When HgMgRbBr5 (space group C2/c) is calculated with r2SCAN+rVV10, the principal component of the electric field gradient at the rubidium site is 3.18 ×10²¹ V/m², the Rb quadrupolar asymmetry parameter ηQ is 0.76, the Rb quadrupolar coupling constant CQ (absolute value) is 10.3 MHz, the position of the highest-frequency peak in the rubidium NQR spectrum is 5.60 MHz, the principal component of the electric field gradient at the magnesium site is -0.98 ×10²¹ V/m² and the Mg quadrupolar asymmetry parameter ηQ is 0.97. We ran r²SCAN on CrWP (space group Pnma) and found that its principal component of the electric field gradient at the tungsten site is -12.0 ×10²¹ V/m², its W quadrupolar asymmetry parameter ηQ is 0.29, its principal component of the electric field gradient at the chromium site is 2.46 ×10²¹ V/m², its Cr quadrupolar asymmetry parameter ηQ is 0.11, its Cr quadrupolar coupling constant CQ (absolute value) is 8.91 MHz and its position of the highest-frequency peak in the chromium NQR spectrum is 4.46 MHz.